r²SCAN+rVV10 predicts that Ti2HgBr4 in C2/m has a unit cell volume (Z = 2) of 386.4 Å³.

HSE06 hybrid DFT predicts that NaClO4 (sodium perchlorate) in P-43m has a unit cell volume of 84.24 Å³, a number of atoms in the cell of 6 and a volume per atom of 14.04 Å³.